* ordered Mg$_{0.5}$Zn$_{0.5}$Hf$_{0.25}$Zr$_{1.75}$ (I4mm): vdW-DF2 unit-cell volume (24 atoms) 546.5 Å³
* VWP2 (P-3m1): r2SCAN-L unit-cell volume 55.85 Å³, number of atoms in the cell 4
* potassium tantalum nitride KTaN$_{2}$ (I$\bar{4}$2d): DFT-r2SCAN unit-cell volume 294.7 Å³, number of atoms in the cell 16
* monoclinic Cs-Ta-Ga-Bi compound CsTa13GaBi4 (No. 10): DFT-r2SCAN volume of the unit cell 915.8 Å³, number of formula units Z 2, volume per atom 24.10 Å³
* Rh$_{4}$Sb$_{3}$AsSe$_{4}$ (R3): DFT-HSE06 unit cell volume (hexagonal axes) 688.7 Å³, number of formula units Z 3, volume per atom 19.13 Å³
* strontium oxide Sr$_{8}$O$_{7}$ (Cmme): r2SCAN+rVV10 volume of the unit cell 2240 Å³, number of atoms in the cell 120, volume per atom 18.67 Å³
* NbWO$_{5}$Br (P2$_{1}$): DFT-r2SCAN cell volume (16 atoms) 270.9 Å³
* yttrium titanium oxide Y$_{3}$TiO$_{6}$ (R3): DFT-r2SCAN volume of the conventional unit cell (hexagonal axes, Z = 3) 401.4 Å³
* rubidium gadolinium indium iodide RbGdIn$_{2}$I$_{6}$ (R3): DFT-r2SCAN cell volume V (hexagonal axes, Z = 3) 1459 Å³
* Ba2TeSe (P4/mmm): DFT-PBEsol unit-cell volume (4 atoms) 155.5 Å³
* Sr2CeMnO6 (P21/c): DFT-r2SCAN volume of the conventional unit cell (Z = 2) 267.8 Å³, volume per atom 13.39 Å³
* ThS (Fm-3m): optB88-vdW unit cell volume 188.2 Å³, number of formula units Z 4
* sodium platinum carbide Na$_{2}$PtC$_{2}$ (P$\bar{3}$m1): PET-OMAD-S (machine-learned potential) conventional cell volume (Z = 1) 90.77 Å³, volume per atom 18.15 Å³
* intermetallic Cd$_{4}$Cu (I4/mmm): r2SCAN+SOC unit cell volume (10 atoms) 191.7 Å³
* intermetallic La$_{2}$Pd$_{3}$GaAl$_{4}$ (P$\bar{4}$m2): DFT-r2SCAN volume of the unit cell (Z = 1) 199.1 Å³
* niobium diphosphide (NbP$_{2}$) (C2/m): PET-OMAD-S (machine-learned potential) unit cell volume 187.7 Å³, number of formula units Z 4, volume per atom 15.64 Å³